Simulation summary

BaAl2GeS6 [P1] / G0W0 with the Bethe-Salpeter equation (from r2SCAN) / lowest direct exciton energy (G0W0+BSE): 4.11 eV / calculated binding energy of the exciton associated with the optical gap: 0.61 eV